formula & symmetry & functional & result \\
\hline
α-PbCsI$_3$ & Pm$\bar{3}$m, No. 221 & r2SCAN & volume of the conventional unit cell 255.9 Å³; number of formula units Z 1 \\
orthorhombic SnGe$_7$ & Amm2, No. 38 & r2SCAN & volume of the conventional unit cell 412.1 Å³; number of formula units Z 2; volume per atom 25.75 Å³ \\
Sc2AsBi & P4/mmm & HSE06 & volume of the conventional unit cell (Z = 1) 95.06 Å³ \\
Zr2SSe3 & P3m1 & SevenNet-l3i5+D3(BJ) (machine-learned potential) & volume of the conventional unit cell 144.1 Å³; number of atoms in the cell 6 \\
orthorhombic OsO$_3$ & Pmmm, No. 47 & r2SCAN & volume of the conventional unit cell (Z = 5) 269.8 Å³; volume per atom 13.49 Å³ \\
tetragonal Ta$_2$S & P4/nmm, No. 129 & HSE06+D3(BJ) & volume of the conventional unit cell 94.36 Å³; number of atoms in the cell 6 \\
tetragonal Li$_2$NaRbS$_2$ & P4mm, No. 99 & r2SCAN & volume of the conventional unit cell (6 atoms) 131.2 Å³ \\
trigonal ZnCd$_5$S$_5$Se & P3m1, No. 156 & r2SCAN & volume of the conventional unit cell 299.4 Å³; number of atoms in the cell 12; volume per atom 24.95 Å³ \\